DFT (r2SCAN) run on Lu₆RuO₁₂ in R-3, rhombohedral finished: plasma frequency = 0.93 eV, rms Fermi velocity = 0.87 ×10⁵ m/s, resistivity times mean free path = 52.5 ×10⁻¹⁶ Ω m², lowest plasma frequency = 0.92 eV, highest plasma frequency = 0.96 eV, resistivity times mean free path along best axis = 50.0 ×10⁻¹⁶ Ω m²
DFT (r2SCAN) run on Ag₅AuIn₂ in Pbam, orthorhombic finished: plasma frequency = 7.41 eV, rms Fermi velocity = 11.9 ×10⁵ m/s, resistivity times mean free path = 11.0 ×10⁻¹⁶ Ω m², lowest plasma frequency = 7.27 eV, highest plasma frequency = 7.54 eV, resistivity times mean free path along best axis = 10.7 ×10⁻¹⁶ Ω m²
DFT (r2SCAN) run on ZrCuAgZn in F-43m finished: plasma frequency = 4.43 eV, rms Fermi velocity = 6.04 ×10⁵ m/s, resistivity times mean free path = 15.6 ×10⁻¹⁶ Ω m²
DFT (r2SCAN) run on Sc4AsTeSe2 in P2/m finished: plasma frequency = 3.57 eV, rms Fermi velocity = 4.65 ×10⁵ m/s, resistivity times mean free path = 19.2 ×10⁻¹⁶ Ω m², lowest plasma frequency = 2.79 eV, highest plasma frequency = 3.91 eV, resistivity times mean free path along best axis = 16.2 ×10⁻¹⁶ Ω m²
DFT (r2SCAN) run on LaAc3N4 in Cmmm finished: plasma frequency = 0.33 eV, rms Fermi velocity = 2.04 ×10⁵ m/s, lowest plasma frequency = 0.32 eV, highest plasma frequency = 0.34 eV, resistivity times mean free path along best axis = 966 ×10⁻¹⁶ Ω m²
DFT (r2SCAN) run on LiBa₂OsN₄ in P2₁/m, monoclinic finished: plasma frequency = 0.98 eV, rms Fermi velocity = 1.51 ×10⁵ m/s, resistivity times mean free path = 86.4 ×10⁻¹⁶ Ω m², lowest plasma frequency = 0.45 eV, highest plasma frequency = 1.29 eV, resistivity times mean free path along best axis = 48.6 ×10⁻¹⁶ Ω m²
DFT (r2SCAN) run on FeAuO in Cm finished: plasma frequency = 3.35 eV, rms Fermi velocity = 3.45 ×10⁵ m/s, resistivity times mean free path = 22.4 ×10⁻¹⁶ Ω m², lowest plasma frequency = 0.50 eV, highest plasma frequency = 4.36 eV, resistivity times mean free path along best axis = 12.9 ×10⁻¹⁶ Ω m²
DFT (r2SCAN) run on Fe₃GaAs in P-6m2, hexagonal finished: plasma frequency = 4.24 eV, rms Fermi velocity = 4.37 ×10⁵ m/s, resistivity times mean free path = 15.1 ×10⁻¹⁶ Ω m², lowest plasma frequency = 4.12 eV, highest plasma frequency = 4.46 eV, resistivity times mean free path along best axis = 14.2 ×10⁻¹⁶ Ω m²
DFT (r2SCAN) run on Ca₃Ni₂Ga₂ in Pbcm, orthorhombic finished: plasma frequency = 1.90 eV, rms Fermi velocity = 2.37 ×10⁵ m/s, resistivity times mean free path = 36.0 ×10⁻¹⁶ Ω m², lowest plasma frequency = 1.18 eV, highest plasma frequency = 2.39 eV, resistivity times mean free path along best axis = 25.0 ×10⁻¹⁶ Ω m²
DFT (r2SCAN) run on YSc₅In₄ in P4/mmm, tetragonal finished: plasma frequency = 2.67 eV, rms Fermi velocity = 3.29 ×10⁵ m/s, resistivity times mean free path = 27.4 ×10⁻¹⁶ Ω m², lowest plasma frequency = 0.26 eV, highest plasma frequency = 3.26 eV, resistivity times mean free path along best axis = 18.3 ×10⁻¹⁶ Ω m²
DFT (r2SCAN) run on YbCuW₂O₈ in P2/c, monoclinic finished: plasma frequency = 0.50 eV, rms Fermi velocity = 0.43 ×10⁵ m/s, resistivity times mean free path = 99.1 ×10⁻¹⁶ Ω m², lowest plasma frequency = 0.32 eV, highest plasma frequency = 0.65 eV, resistivity times mean free path along best axis = 68.0 ×10⁻¹⁶ Ω m²
DFT (r2SCAN) run on YHfNi₁₀ in Pmmm, orthorhombic finished: plasma frequency = 3.88 eV, rms Fermi velocity = 3.27 ×10⁵ m/s, resistivity times mean free path = 12.3 ×10⁻¹⁶ Ω m², lowest plasma frequency = 3.44 eV, highest plasma frequency = 4.27 eV, resistivity times mean free path along best axis = 10.2 ×10⁻¹⁶ Ω m²
DFT (r2SCAN) run on Ta₆NiGa₂ in P-62m, hexagonal finished: plasma frequency = 3.07 eV, rms Fermi velocity = 3.43 ×10⁵ m/s, resistivity times mean free path = 19.9 ×10⁻¹⁶ Ω m², lowest plasma frequency = 1.66 eV, highest plasma frequency = 4.77 eV, resistivity times mean free path along best axis = 8.57 ×10⁻¹⁶ Ω m²
DFT (r2SCAN) run on Ag₅(SeO₄)F₂ in Amm2, orthorhombic finished: plasma frequency = 2.76 eV, rms Fermi velocity = 7.84 ×10⁵ m/s, resistivity times mean free path = 50.9 ×10⁻¹⁶ Ω m², lowest plasma frequency = 1.67 eV, highest plasma frequency = 3.39 eV, resistivity times mean free path along best axis = 35.6 ×10⁻¹⁶ Ω m²
DFT (r2SCAN) run on Ba2AgAu3Al4 in P-4m2 finished: plasma frequency = 3.98 eV, rms Fermi velocity = 4.93 ×10⁵ m/s, resistivity times mean free path = 16.6 ×10⁻¹⁶ Ω m², lowest plasma frequency = 3.15 eV, highest plasma frequency = 4.33 eV, resistivity times mean free path along best axis = 13.2 ×10⁻¹⁶ Ω m²
DFT (r2SCAN) run on CoNi₂ in Pm, monoclinic finished: plasma frequency = 6.40 eV, rms Fermi velocity = 3.83 ×10⁵ m/s, resistivity times mean free path = 6.87 ×10⁻¹⁶ Ω m², lowest plasma frequency = 5.79 eV, highest plasma frequency = 7.25 eV, resistivity times mean free path along best axis = 4.93 ×10⁻¹⁶ Ω m²
DFT (r2SCAN) run on MoFeRhPt in I-4m2, tetragonal finished: plasma frequency = 4.67 eV, rms Fermi velocity = 4.73 ×10⁵ m/s, resistivity times mean free path = 11.8 ×10⁻¹⁶ Ω m², lowest plasma frequency = 4.67 eV, highest plasma frequency = 4.69 eV, resistivity times mean free path along best axis = 11.4 ×10⁻¹⁶ Ω m²
DFT (r2SCAN) run on CaPa₂F₁₁ in Ibam, orthorhombic finished: plasma frequency = 0.17 eV, rms Fermi velocity = 0.19 ×10⁵ m/s, resistivity times mean free path = 341 ×10⁻¹⁶ Ω m², lowest plasma frequency = 0.09 eV, highest plasma frequency = 0.22 eV, resistivity times mean free path along best axis = 211 ×10⁻¹⁶ Ω m²
DFT (r2SCAN) run on Sc₅Co₄Zn in P4/mmm, tetragonal finished: plasma frequency = 3.13 eV, rms Fermi velocity = 3.82 ×10⁵ m/s, resistivity times mean free path = 21.3 ×10⁻¹⁶ Ω m², lowest plasma frequency = 0.98 eV, highest plasma frequency = 3.77 eV, resistivity times mean free path along best axis = 15.0 ×10⁻¹⁶ Ω m²
DFT (r2SCAN) run on La6YGa2 in C2/m finished: plasma frequency = 2.03 eV, rms Fermi velocity = 2.34 ×10⁵ m/s, resistivity times mean free path = 30.6 ×10⁻¹⁶ Ω m², lowest plasma frequency = 1.48 eV, highest plasma frequency = 2.78 eV, resistivity times mean free path along best axis = 17.6 ×10⁻¹⁶ Ω m²
DFT (r2SCAN) run on YCu₄Zn in F-43m, cubic finished: plasma frequency = 4.75 eV, rms Fermi velocity = 5.48 ×10⁵ m/s, resistivity times mean free path = 12.3 ×10⁻¹⁶ Ω m²
DFT (r2SCAN) run on BaScZn₂ in P4/mmm, tetragonal finished: plasma frequency = 4.20 eV, rms Fermi velocity = 5.25 ×10⁵ m/s, resistivity times mean free path = 14.8 ×10⁻¹⁶ Ω m², lowest plasma frequency = 3.31 eV, highest plasma frequency = 4.58 eV, resistivity times mean free path along best axis = 12.2 ×10⁻¹⁶ Ω m²
DFT (r2SCAN) run on CaAu₂Al₅ in Immm, orthorhombic finished: plasma frequency = 5.13 eV, rms Fermi velocity = 7.99 ×10⁵ m/s, resistivity times mean free path = 16.3 ×10⁻¹⁶ Ω m², lowest plasma frequency = 4.61 eV, highest plasma frequency = 6.03 eV, resistivity times mean free path along best axis = 11.9 ×10⁻¹⁶ Ω m²
DFT (r2SCAN) run on Ce₆Ru₂Pb in C2/m, monoclinic finished: plasma frequency = 1.36 eV, rms Fermi velocity = 1.02 ×10⁵ m/s, lowest plasma frequency = 1.08 eV, highest plasma frequency = 1.52 eV